titanium chloride TiCl3 (P-31c, trigonal) | r2SCAN+rVV10 | unit-cell volume 374.9 Å³ | number of atoms in the cell 16
BaSrMnTeO6 (F-43m, cubic) | MACE-MPA-0 (machine-learned potential) (remark: not the ground state) | unit-cell volume (40 atoms) 565.7 Å³
NaHgO (P4/nmm) | HSE06 | unit-cell volume 267.8 Å³ | number of formula units Z 4 | volume per atom 22.32 Å³
lanthanum beryllium oxide La2BeO4 (I-42d, tetragonal) | r2SCAN | unit-cell volume 433.7 Å³ | number of atoms in the cell 28 | volume per atom 15.49 Å³
zinc blende SiGe (F-43m, cubic) | PBE | unit-cell volume 175.3 Å³ | number of atoms in the cell 8
yttrium scandium hafnium nitride YSc2Hf3N6 (C2/m, monoclinic) | PET-OMAD-S (machine-learned potential) | unit-cell volume (Z = 2) 281.2 Å³
Ge2As2Se5 (P-3m1, trigonal) | rev-vdW-DF2 | unit-cell volume 205.4 Å³ | number of formula units Z 1
ScY3Ag2 intermetallic (P4/mmm, tetragonal) | MACE-MPA-0 (machine-learned potential) | unit-cell volume 155.1 Å³ | number of atoms in the cell 6
CaYbAsCl (R3m, rhombohedral) | r2SCAN+rVV10 | unit-cell volume (hexagonal axes, Z = 3) 300.7 Å³ | volume per atom 25.06 Å³
W2Ge3 (I4/mmm) | LDA | unit-cell volume 147.4 Å³ | number of formula units Z 2 | volume per atom 14.74 Å³
GeInSbS4 (R3m) | LDA | unit-cell volume (hexagonal axes, Z = 3) 440.3 Å³
NaCdInI3Br (Pnma) | r2SCAN | unit-cell volume (Z = 4) 985.9 Å³ | volume per atom 35.21 Å³
W2SSe3 (C2/m, monoclinic) | MACE-MPA-0+D3(BJ) (machine-learned potential) | unit-cell volume 478.7 Å³ | number of formula units Z 4 | volume per atom 19.95 Å³
lead cadmium sulfide PbCdS2 (P3m1, trigonal) | MACE-MPA-0 (machine-learned potential) | unit-cell volume (Z = 1) 123.1 Å³ | volume per atom 30.77 Å³
Mg2GeSiN4 (Pc) | r2SCAN | unit-cell volume 178.6 Å³ | number of formula units Z 2
CsTcI6 (R-3m) | PBEsol | unit-cell volume (hexagonal axes, 24 atoms) 992.9 Å³
aluminum indium arsenide Al5InAs6 (P31m, trigonal) | PBEsol | unit-cell volume (Z = 1) 283.3 Å³
LiAlSi2O6 (C2/c, monoclinic) | r2SCAN | unit-cell volume 389.6 Å³ | number of atoms in the cell 40
Ni9GaAl2 intermetallic (P4/mmm, tetragonal) | SevenNet-l3i5 (machine-learned potential) | unit-cell volume (Z = 1) 135.8 Å³
CsRbCu2SbP (P-3m1) | r2SCAN | unit-cell volume (12 atoms) 350.7 Å³ | volume per atom 29.23 Å³
Zr5AgBi3 intermetallic (P6_3/mcm, hexagonal) | r2SCAN | unit-cell volume 406.1 Å³ | number of formula units Z 2 | volume per atom 22.56 Å³
AlGaN2 (R-3m) | PBE | unit-cell volume (hexagonal axes, 12 atoms) 109.1 Å³ | volume per atom 9.090 Å³
SrRu2Pb2 (I4/mmm) | r2SCAN | unit-cell volume 244.2 Å³ | number of formula units Z 2 | volume per atom 24.42 Å³
gallium aluminum phosphide GaAl5P6 (P3m1, trigonal) | GFN1-xTB (tight binding) | unit-cell volume 259.3 Å³ | number of formula units Z 1
tantalum molybdenum oxide Ta2MoO6 (C2/m, monoclinic) | r2SCAN | unit-cell volume (18 atoms) 211.8 Å³ | volume per atom 11.76 Å³
scandium titanium nitride Sc2TiN3 (Immm, orthorhombic) | PBEsol | unit-cell volume 124.8 Å³ | number of formula units Z 2 | volume per atom 10.40 Å³
lithium copper gallium silicide Li8Cu16GaSi7 (Fm-3m, cubic) | r2SCAN | unit-cell volume (128 atoms) 1494 Å³ | volume per atom 11.67 Å³
manganese nickel phosphide Mn3NiP (P4/mmm, tetragonal) | PBE (remark: not the ground state) | unit-cell volume (5 atoms) 78.69 Å³
palladium carbide Pd3C (R-3c, rhombohedral) | PBEsol | unit-cell volume (hexagonal axes) 307.4 Å³ | number of formula units Z 6 | volume per atom 12.81 Å³
NaOCN (P212121) | PBE | unit-cell volume (Z = 4) 276.2 Å³
BaCd2 intermetallic (Fd-3m, cubic) | PBEsol | unit-cell volume (24 atoms) 692.5 Å³
Rb3AlGa2Bi3H3 (R3, rhombohedral) | r2SCAN | unit-cell volume (hexagonal axes) 1007 Å³ | number of atoms in the cell 36